DFT results

[r2SCAN+D4] MgZn4Te5 (space group I-4m2): unit-cell volume = 584.1 Å³, number of atoms in the cell = 20
[DFT-r2SCAN] SrPt₄Ge₂ (space group P4₂/mnm): unit-cell volume (Z = 2) = 248.5 Å³, volume per atom = 17.75 Å³
[revPBE] green phase BaSm₂CuO₅: unit-cell volume = 546.8 Å³, number of atoms in the cell = 36
[SevenNet-l3i5 (machine-learned potential)] Ba₂As₂O₅ (space group P2₁/c): unit-cell volume = 336.5 Å³, number of formula units Z = 2
[DFT-r2SCAN] In5AlSb6 (space group Pm): unit-cell volume = 410.1 Å³, number of atoms in the cell = 12
[PET-OMAD-S (machine-learned potential)] MgZnO₂ (space group R3m): unit-cell volume (hexagonal axes, 12 atoms) = 142.4 Å³, volume per atom = 11.87 Å³
[DFT-HSE06] Ta2Co3Ni (space group R-3m): unit-cell volume (hexagonal axes) = 222.9 Å³, number of atoms in the cell = 18, volume per atom = 12.38 Å³
[r2SCAN+SOC] Zr₂TiCu (space group P4₂/mmc): unit-cell volume = 148.3 Å³, number of atoms in the cell = 8, volume per atom = 18.54 Å³
[DFT-HSE06] TiPt₂Ga (space group P6₃/mmc): unit-cell volume (8 atoms) = 127.3 Å³
[SevenNet-0 (machine-learned potential)] Cd2SiO4 (space group Pbam): unit-cell volume (Z = 2) = 156.8 Å³
[GFN1-xTB (tight binding)] bcc Cu: unit-cell volume = 28.18 Å³, number of atoms in the cell = 2
[DFT-r2SCAN] InGa3Al4Sb8 (space group C2): unit-cell volume = 959.1 Å³, number of atoms in the cell = 32, volume per atom = 29.97 Å³
[DFT-PBEsol] hexagonal close-packed Ru: unit-cell volume = 26.62 Å³, number of atoms in the cell = 2
[DFT-r2SCAN] In5GaAs3P3 (space group P3m1): unit-cell volume (Z = 1) = 313.8 Å³, volume per atom = 26.15 Å³
[DFT-PBE] In₅As₂Sb₃ (space group R3m): unit-cell volume (hexagonal axes, 30 atoms) = 1012 Å³
[DFT-PBEsol] CaBe2Si2 (space group I4/mmm): unit-cell volume = 147.1 Å³, number of atoms in the cell = 10
[PET-MAD-S 1.6 (machine-learned potential)] Au₃Cu (space group R3̄m): unit-cell volume (hexagonal axes, 12 atoms) = 197.2 Å³
[DFT-r2SCAN] Cs₂CeO₃ (space group Cmc2₁): unit-cell volume (Z = 4) = 577.4 Å³
[DFT-r2SCAN] rock-salt PbSe (space group Fm-3m): unit-cell volume (Z = 4) = 235.8 Å³, volume per atom = 29.47 Å³
[DFT-r2SCAN] MgZnS2 (space group I-42d): unit-cell volume (16 atoms) = 337.6 Å³
[DFT-r2SCAN] Y₄Pd₁₂Zn (space group Im3̄m): unit-cell volume (Z = 2) = 589.9 Å³
[DFT-PBEsol] Hf₃ZrN₄ (space group R3̄m): unit-cell volume (hexagonal axes) = 275.4 Å³, number of formula units Z = 3, volume per atom = 11.48 Å³
[DFT-r2SCAN] BaMg₂AuZn (space group I4mm): unit-cell volume = 255.2 Å³, number of formula units Z = 2
[DFT-r2SCAN] Au₂CuSb (space group P4/mmm): unit-cell volume (4 atoms) = 73.33 Å³